Ni3PtAl4 [P4/mmm, tetragonal] | r2SCAN | ε2^inter(3 eV) 11 | ε2^inter(5 eV) 8.2
RbAgFeCl5 [C2/c, monoclinic] | r²SCAN+U+rVV10 | enthalpy of formation -1.25 eV per atom
α-cristobalite silica [P41212, tetragonal], holes | HSE06+SOC | Seebeck coefficient (1e+18 cm⁻³ doping, 900 K) 825 μV K⁻¹ | Seebeck coefficient (1e+19 cm⁻³ doping, 900 K) 626 μV K⁻¹ | Seebeck coefficient (1e+20 cm⁻³ doping, 900 K) 430 μV K⁻¹ | Seebeck coefficient (1e+21 cm⁻³ doping, 900 K) 242 μV K⁻¹
HfGeTe4 [Cmc21, orthorhombic] | AMSET without the carriers' screening of phonons (r²SCAN's bands fitted to HSE06's, with spin-orbit coupling) | fraction of hole scattering due to polar phonons in the pure crystal at 600 K 93 % | AMSET peak σS² along the most favorable axis divided by σS² along the least favorable axis at equal p-type doping and 600 K 52.8 | maximum p-type power factor along the best axis at 600 K from AMSET 43.8 μW/(cm K²) | electrical conductivity σ computed with AMSET for 10¹⁹ cm⁻³ hole doping at 600 K 81 S/cm | AMSET-calculated mobility at 600 K for a hole concentration of 10¹⁹ cm⁻³ 50 cm²/Vs
amorphous Hf-Y-O (cation ratio Hf:Y = 89:11) | r²SCAN+rVV10 (remark: a learned potential made the glass; this method failed its lab check; its conductivities tend to be low) | AF thermal conductivity at 300 K 0.875 W m⁻¹ K⁻¹ | thermal diffusivity at 300 K 0.339 mm²/s
CeCoIn5 [P4/mmm, tetragonal] | r2SCAN (remark: metallic, and in good metals electrons carry most of the heat) | Pugh's ductility index (B/G) 1.61 | longitudinal sound velocity vL 3.87 km s⁻¹ | transverse sound velocity 2.26 km s⁻¹ | Debye velocity 2.50 km s⁻¹ | TD 262 K | amorphous limit of the lattice thermal conductivity 0.58 W m⁻¹ K⁻¹; vs expt.: Debye temperature = 161 K
Mg2CuGe [P21/m, monoclinic] | r2SCAN | avg. Bader vol. (Mg) 6.6 Å3 | avg. Bader vol. (Cu) 24.8 Å3 | avg. Bader vol. (Ge) 30.8 Å3
La4Mg3In [R-3m] | r2SCAN | ħω_p 2.43 eV | root mean square (RMS) electron velocity on the Fermi surface 2.46 ×10⁵ m/s | product of resistivity and mean free path 22.3 ×10⁻¹⁶ Ω m² | lowest free-carrier plasma energy 2.14 eV | maximum plasma frequency 2.57 eV | ρ0λ along the best axis 19.8 ×10⁻¹⁶ Ω m²
(110) Cd3BeTe4 surface [P-43m, cubic], terminated by CdBeTe2 over Te, from the bulk band edges | r²SCAN+rVV10 | surface electron affinity (EA) 3.89 eV
(110) Fe3Rh2Al surface [P4/mmm, tetragonal] | r2SCAN | surface energy γ 2.32 J/m²
ZrO2/crystalline Ir3Hf interface, with 2 O/nm² at the interface | r²SCAN with HSE06 band edges (remark: a learned potential made the glass; doubtful) | barrier height ΦBp 3.25 eV
K2SrPaS4 [P2/m, monoclinic] | r²SCAN+rVV10 | Pa magnetic moment 0.93 Bohr magnetons
Ba5Y2Al2ZrO13 [P63/mmc, hexagonal] | r²SCAN shifted to the HSE06 gap | static index of refraction (electronic only) 1.86 | electronic part of the relative permittivity (εel) 3.46 | refractive index at 589 nm 1.89 | long-wavelength birefringence 0.030 | Δn(589 nm) 0.033 | Abbe's number 38
Ra2CmMoO6 [I4/mmm, tetragonal] | HSE06 | computed energy band gap 1.01 eV
Ge4Se3S [P-1], electrons | r²SCAN+SOC (remark: The undoped crystal's own electrons and holes change the coefficient by 10 μV/K or more up to 10¹⁸ per cm³ at 900 K, and the second set's often at heavier doping and lower temperature too. Those values hang on the gap, and on giving electrons and holes the same relaxation time. r2SCAN usually makes a gap too narrow. HSE06 gives these bands a gap of 1.43 eV) | peak relaxation-time-normalized power factor at 300 K 25 ×10¹⁰ W/(m K² s) | peak relaxation-time-normalized power factor at 600 K 58 ×10¹⁰ W/(m K² s) | peak relaxation-time-normalized power factor at 900 K 84 ×10¹⁰ W/(m K² s)
La3RuIn [P21/m, monoclinic] | r2SCAN | minimum La–Ru interatomic distance 2.51 Å | minimum Ru–In interatomic distance 2.87 Å